Computed values

Q: What does r2SCAN give for Ti2VPdN (P4/mmm, #123)?
A: The hull distance is 17 meV/atom, the cohesive energy E_c is 5.61 eV per atom, the total DOS at the Fermi energy is 0.34 per eV per atom, the unrenormalised electronic heat capacity coefficient is 3.95 mJ/(mol K²) and the crystal density is 6.68 g/cm^3.

Q: What does r2SCAN give for La4Ni3Ag (Pmm2, #25)?
A: The hull distance is 31 meV/atom, the cohesive energy E_c is 4.31 eV per atom, the total DOS at the Fermi energy is 0.82 per eV per atom, the unrenormalised electronic heat capacity coefficient is 15.44 mJ/(mol K²) and the crystal density is 7.19 g/cm^3.

Task: estimate the r2SCAN result for Zr8NS2 (C2/m, #12).
Answer: hull distance 67 meV/atom, cohesive energy E_c 6.10 eV per atom, total DOS at the Fermi energy 0.87 per eV per atom, unrenormalised electronic heat capacity coefficient 22.4 mJ/(mol K²) and crystal density 6.46 g/cm^3

Q: What does PBEsol+DMFT give for Co3CuAu4In4 (P2/m, #10)?
A: The Sommerfeld coefficient is 54.11 mJ/(mol K²).

Task: estimate the PBEsol+DMFT result for Ni2RhAl (P4/mmm, #123) (lattice parameters set to Pt2RhAl values).
Answer: Sommerfeld coefficient 38.084 mJ/(mol K²)

Task: estimate the PBEsol+DMFT result for In2CoNiSb2 (R3m) (+1% biaxial strain in the (10-10) plane).
Answer: Sommerfeld coefficient 6.054 mJ/(mol K²)

Q: What does r2SCAN give for ZrIn2Sb (P4mm, #99)?
A: The hull distance is 113 meV/atom, the cohesive energy E_c is 3.58 eV per atom, the total DOS at the Fermi energy is 0.41 per eV per atom, the unrenormalised electronic heat capacity coefficient is 3.84 mJ/(mol K²), the crystal density is 7.73 g/cm^3 and the formation energy with SOC is -0.324 eV per atom.

Task: estimate the r2SCAN result for Sc5Ni2RhIn2 (P4/mbm, #127).
Answer: hull distance 73 meV/atom, cohesive energy E_c 4.54 eV per atom, total DOS at the Fermi energy 0.63 per eV per atom, unrenormalised electronic heat capacity coefficient 14.9 mJ/(mol K²) and crystal density 5.90 g/cm^3

Task: estimate the r2SCAN result for ordered Ba0.8Sr0.2F2 (I4/m, #87).
Answer: vibrational entropy S_vib at T = 50 K 8.1 J/(mol K), vibrational entropy S_vib at T = 100 K 28.5 J/(mol K), vibrational entropy S_vib at T = 200 K 66.3 J/(mol K), vibrational entropy S_vib at T = 298 K 93.0 J/(mol K), vibrational entropy S_vib at T = 600 K 143.1 J/(mol K) and vibrational entropy S_vib at T = 1000 K 180.9 J/(mol K)

Q: What does r2SCAN, harmonic give for NpCuPO (P4/nmm)?
A: The vib. entropy (298 K, r2SCAN) is 112.8 J/(mol K), the r2SCAN frequency of the highest-lying Γ phonon before the LO-TO correction is 494 cm^-1, the frequency of the leading phonon instability in r²SCAN (negative, 0 if no mode is unstable) is 0 cm^-1, the min ω_opt(Γ) (r2SCAN, < 0 if imaginary) is 85 cm^-1, the centre of gravity of the r²SCAN vibrational density of states is 229 cm^-1 and the r2SCAN ZPE is 42.6 meV/atom.

Task: estimate the PBEsol+DMFT result for ZrCo4P2(001) surface (P42/mnm, #136) (8.7 Å slab).
Answer: Sommerfeld coefficient 36.603 mJ/(mol K²)

Task: estimate the r2SCAN result for Pt5CuSi (P4/mmm, #123).
Answer: hull distance 52 meV/atom, cohesive energy E_c 5.65 eV per atom, total DOS at the Fermi energy 0.73 per eV per atom, unrenormalised electronic heat capacity coefficient 12.04 mJ/(mol K²), crystal density 16.91 g/cm^3 and formation energy with SOC -0.342 eV per atom

Q: What does PBEsol+DMFT give for HfTaNbWSi2 (Cm, #8)?
A: The Sommerfeld coefficient is 7.104 mJ/(mol K²).

Q: What does PBEsol+DMFT give for A15 Nb3Te?
A: The Sommerfeld coefficient is 5.848 mJ/(mol K²).

Q: What does r2SCAN give for Ti5PdZn6 (Immm, #71)?
A: The hull distance is 64 meV/atom, the cohesive energy E_c is 3.30 eV per atom, the total DOS at the Fermi energy is 0.52 per eV per atom, the unrenormalised electronic heat capacity coefficient is 14.8 mJ/(mol K²) and the crystal density is 6.76 g/cm^3.

Q: What does r2SCAN give for TiVPt14 (P4/mmm, #123)?
A: The hull distance is 28 meV/atom, the cohesive energy E_c is 5.95 eV per atom, the total DOS at the Fermi energy is 1.05 per eV per atom, the unrenormalised electronic heat capacity coefficient is 39.7 mJ/(mol K²), the crystal density is 19.48 g/cm^3 and the formation energy with SOC is -0.381 eV per atom.

Q: What does r2SCAN, harmonic, at constant volume give for Zr3Tc (Immm, #71)?
A: The harmonic heat capacity C_V at 298 K (r2SCAN) is 95.6 J/(mol K).

Q: What does r2SCAN give for Ti5IrPt4 (P4/mmm, #123)?
A: The hull distance is 23 meV/atom, the cohesive energy E_c is 6.30 eV per atom, the total DOS at the Fermi energy is 0.64 per eV per atom, the unrenormalised electronic heat capacity coefficient is 15.0 mJ/(mol K²), the crystal density is 13.16 g/cm^3 and the formation energy with SOC is -0.963 eV per atom.

Q: What does r2SCAN give for ScPtAl (Pnma)?
A: The Cv (T = 50 K) is 19.2 J/(mol K), the Cv (T = 100 K) is 42.6 J/(mol K), the Cv (T = 200 K) is 62.7 J/(mol K), the Cv (T = 298 K) is 69.0 J/(mol K), the Cv (T = 600 K) is 73.2 J/(mol K) and the Cv (T = 1000 K) is 74.4 J/(mol K).

Task: estimate the r2SCAN result for LaNiRhP2 (P4/nmm, #129).
Answer: hull distance 30 meV/atom, cohesive energy E_c 5.29 eV per atom, total DOS at the Fermi energy 0.47 per eV per atom, unrenormalised electronic heat capacity coefficient 5.55 mJ/(mol K²) and crystal density 7.34 g/cm^3

Task: estimate the PBEsol+DMFT result for PdNi5 (P-6m2, #187).
Answer: Sommerfeld coefficient 171.96 mJ/(mol K²)

Task: estimate the r2SCAN result for HfV3Ga2N2 (P3m1, #156).
Answer: hull distance 106 meV/atom, cohesive energy E_c 5.35 eV per atom, total DOS at the Fermi energy 0.55 per eV per atom, unrenormalised electronic heat capacity coefficient 10.32 mJ/(mol K²), crystal density 8.18 g/cm^3 and formation energy with SOC -0.898 eV per atom

Task: estimate the r2SCAN result for V5Ge (Cmmm, #65).
Answer: hull distance 48 meV/atom, cohesive energy E_c 4.76 eV per atom, total DOS at the Fermi energy 0.81 per eV per atom, unrenormalised electronic heat capacity coefficient 11.46 mJ/(mol K²) and crystal density 6.77 g/cm^3

Task: estimate the r2SCAN result for Cu2GaAlO4 (P-3m1).
Answer: Cv (T = 50 K) 23.2 J/(mol K), Cv (T = 100 K) 56.8 J/(mol K), Cv (T = 200 K) 112.8 J/(mol K), Cv (T = 298 K) 147.2 J/(mol K), Cv (T = 600 K) 183.2 J/(mol K) and Cv (T = 1000 K) 193.6 J/(mol K)

Task: estimate the r2SCAN result for Ta2V4W5 (P-1).
Answer: hull distance 93 meV/atom, cohesive energy E_c 6.81 eV per atom, total DOS at the Fermi energy 0.89 per eV per atom, unrenormalised electronic heat capacity coefficient 23.2 mJ/(mol K²), crystal density 14.62 g/cm^3 and formation energy with SOC -0.031 eV per atom

Q: What does a learned potential, harmonic, on a structure that the potential relaxed and DFT didn't give for TeO2 (P21/c, #14)?
A: The first phononic band gap edge ratio from a machine-learned interatomic potential (upper/lower, 1 when there is no gap) is 1.16, the zero-point energy from a machine-learned potential is 66.3 meV/atom and the vibrational entropy at 298 K from a machine-learning potential is 67.2 J/(mol K).
In the lab, TeO2 (P41212) shows a standard entropy of 17.7 cal/(mol K) (298 K).

Task: estimate the PBEsol+DMFT result for Zr2MoCN (C2, #5).
Answer: Sommerfeld coefficient 4.320 mJ/(mol K²)

Q: What does PBEsol+DMFT give for SrMnCoP2 (I-4m2, #119)?
A: The Sommerfeld coefficient is 7.305 mJ/(mol K²).

Q: What does PBEsol+DMFT give for LuNi3Cu2 (P6/mmm)?
A: The Sommerfeld coefficient is 15.672 mJ/(mol K²).

Task: estimate the r2SCAN result for Ca2InNbO6 (P21/c, #14).
Answer: vibrational entropy S_vib at T = 50 K 10 J/(mol K), vibrational entropy S_vib at T = 100 K 46 J/(mol K), vibrational entropy S_vib at T = 200 K 131 J/(mol K), vibrational entropy S_vib at T = 298 K 203 J/(mol K), vibrational entropy S_vib at T = 600 K 356 J/(mol K) and vibrational entropy S_vib at T = 1000 K 479 J/(mol K)

Q: What does r2SCAN give for CaLaCuGe (F-43m, #216)?
A: The hull distance is 117 meV/atom, the cohesive energy E_c is 3.94 eV per atom, the total DOS at the Fermi energy is 0.26 per eV per atom, the unrenormalised electronic heat capacity coefficient is 2.44 mJ/(mol K²) and the crystal density is 5.40 g/cm^3.

Task: estimate the r2SCAN result for Sr4YIn5 (P4/mmm).
Answer: hull distance 24 meV/atom, cohesive energy E_c 2.88 eV per atom, total DOS at the Fermi energy 0.49 per eV per atom, unrenormalised electronic heat capacity coefficient 11.7 mJ/(mol K²) and crystal density 5.28 g/cm^3